{"formula": "Ti₃Si₄C₇", "sg": "R3m", "case": "+0.8% equibiaxial strain in (0001)", "xc": "r²SCAN", "theoretical band gap Eg [eV]": 1.11}
{"formula": "Al₅As₃Se₃", "sg": "Cm", "xc": "an optimally tuned hybrid with spin-orbit coupling", "theoretical band gap Eg [eV]": 2.35}
{"formula": "LiCo3Ni4Si14", "sg": "Immm", "xc": "r²SCAN", "theoretical band gap Eg [eV]": 0.00}
{"formula": "C₂H₈ClN₅O", "sg": "P1̄", "case": "-4.5% strain applied along the [001] axis", "xc": "SCAN0", "theoretical band gap Eg [eV]": 6.78}
{"formula": "gallium niobate", "sg": "C2/m", "case": "+1.5% strain applied along the [100] axis", "xc": "rMGGAC", "theoretical band gap Eg [eV]": 4.23}
{"formula": "Ge₂TeSe₄S₂", "sg": "C2", "case": "at the lattice parameters of Sn₂TeSe₄S₂", "xc": "HSE", "theoretical band gap Eg [eV]": 0.55}
{"formula": "Cu2O(SO4)", "sg": "Pnnm", "xc": "HSE", "theoretical band gap Eg [eV]": 2.86}
{"formula": "TaCu₂Al", "sg": "P4mm", "case": "(110) face, d_slab = 8.0 Å", "xc": "HSE", "theoretical band gap Eg [eV]": 0.00}
{"formula": "Ag₂CdGeS₃Te", "sg": "Pc", "xc": "HSE", "theoretical band gap Eg [eV]": 1.54}
{"formula": "TiAg2Al3", "sg": "Pm", "xc": "WC", "theoretical band gap Eg [eV]": 0.00}
{"formula": "C₆H₁₈SSi₂", "sg": "C2/c", "xc": "HSE06+D3", "theoretical band gap Eg [eV]": 5.94}
{"formula": "wurtzite silicon carbide", "case": "+2.25% [112̄0]/[11̄00] shear strain", "xc": "HSE", "theoretical band gap Eg [eV]": 3.06, "lab value": "unstrained SiC (2H, P63mc): band gap 3.33 eV (indirect)"}